First-principles data

| crystal | space group | theory | result |
|---|---|---|---|
| Sc₂Mg₃Co₂ | Cmmm | r2SCAN | unsigned quadrupole coupling constant (QCC) of Co 36.5 MHz; highest Co NQR frequency 7.69 MHz |
| Ti₄SbN₂S | P6̄m2 | r2SCAN | unsigned quadrupole coupling constant (QCC) of N 0.123 MHz; highest N NQR frequency 0.092 MHz; Vzz(S) 2.81 ×10²¹ V/m²; EFG asymmetry (S) 0.00; unsigned quadrupole coupling constant (QCC) of S 4.71 MHz; highest S NQR frequency 2.36 MHz |
| C₁₂H₁₂MnN₁₀O₂S₂ | P2₁/c | r2SCAN+rVV10 | unsigned quadrupole coupling constant (QCC) of O 8.50 MHz; highest O NQR frequency 2.34 MHz; Vzz(S) 21.2 ×10²¹ V/m²; EFG asymmetry (S) 0.05; unsigned quadrupole coupling constant (QCC) of S 35.6 MHz; highest S NQR frequency 17.8 MHz |
| Sc2Ni2Bi | P4/mbm | r2SCAN | unsigned quadrupole coupling constant (QCC) of Ni 19.9 MHz; highest Ni NQR frequency 10.5 MHz; Vzz(Bi) 22.2 ×10²¹ V/m²; EFG asymmetry (Bi) 0.00; unsigned quadrupole coupling constant (QCC) of Bi 227 MHz; highest Bi NQR frequency 37.8 MHz |
| LiLaBi | P63/mmc | r2SCAN+rVV10 | unsigned quadrupole coupling constant (QCC) of La 24.6 MHz; highest La NQR frequency 5.28 MHz; Vzz(Bi) 6.82 ×10²¹ V/m²; EFG asymmetry (Bi) 0.00; unsigned quadrupole coupling constant (QCC) of Bi 69.6 MHz; highest Bi NQR frequency 11.6 MHz |
| La2Ni4GeSi3 | P-4m2 | r2SCAN | unsigned quadrupole coupling constant (QCC) of Ge 52.3 MHz; highest Ge NQR frequency 8.71 MHz |
| BaAu₂GaGe | I4̄m2 | r2SCAN | unsigned quadrupole coupling constant (QCC) of Ga 15.6 MHz; highest Ga NQR frequency 7.79 MHz; Vzz(Ge) -6.56 ×10²¹ V/m²; EFG asymmetry (Ge) 0.00; unsigned quadrupole coupling constant (QCC) of Ge 31.1 MHz; highest Ge NQR frequency 5.18 MHz |
| Ba₂Pt₂Sb | C2/c | r2SCAN+rVV10 | unsigned quadrupole coupling constant (QCC) of Sb 238 MHz; highest Sb NQR frequency 67.3 MHz |